DFT results

[r²SCAN+rVV10] MgGaS2Cl (No. 164): formation energy = -1.42 eV per atom
[r²SCAN+D3(BJ)-ATM] Cs3RbTe2 (P-4m2), at 0.5 GPa: lowest q = 0 optical phonon frequency ν_opt (minus sign if imaginary) = 35.65 cm-1, mean clamped-ion dielectric constant = 3.348, n_∞ (orientational average) = 1.830, birefringence (n_e − n_o) = 0.001
[r²SCAN+rVV10] Ba2ZnSbN (No. 11), at 600 K: lattice thermal conductivity along the a axis within a single 100 nm grain = 0.81 W/(m K), lattice thermal conductivity along the b axis within a single 100 nm grain = 1.3 W/(m K), grain-interior phonon thermal conductivity parallel to c at 100 nm grain size = 0.65 W/(m K)
[r²SCAN+rVV10] orthorhombic RuSb2(110) on SiC(110) [F-43m]: work of separation = 2.13 J/m², smallest cross-interface atomic separation = 2.17 Å, interface dipole (ID) = -1.06 eV
[r²SCAN+rVV10] cubic CoAl(111) on hexagonal BN(0001) (remark: this method failed a lab check: work of separation): work of separation = 0.77 J/m²
[r²SCAN+rVV10] RbHI (No. 12): V_zz at the Rb nucleus = 1.73 ×10²¹ V/m², (V_xx − V_yy)/V_zz at the Rb site = 0.03, abs(C_Q) for Rb = 5.60 MHz, highest NQR transition frequency for Rb = 2.80 MHz, V_zz at the H nucleus = 3.03 ×10²¹ V/m², (V_xx − V_yy)/V_zz at the H site = 0.04
[MACE-MPA-0 (machine-learned potential)] Pd3Si4 (No. 166) (remark: without LO-TO splitting): top zone-centre optical mode = 330 cm-1
[r2SCAN] Pt2CuZn (No. 65): bulk modulus B_0 = 207 GPa
[HISS] ilmenite-type zinc metastannate, +2.4% uniaxial strain along [0001] (remark: without LO-TO splitting): top zone-centre optical mode = 673 cm-1
[r2SCAN] BaGaAsO (P63mc): minimum Ga–O interatomic distance = 1.85 Å, minimum Ga–As interatomic distance = 2.54 Å, minimum Ba–O interatomic distance = 2.56 Å
[PBEsol] Ca3SnTe4 (No. 121): volume = 43.3 A^3/atom
[r²SCAN+rVV10] Tl2AgUS4 (No. 10): U-projected spin moment magnitude from a calculation with spin-orbit coupling = 1.09 μB, net spin magnetic moment including spin–orbit interaction = 0.92 μB per formula unit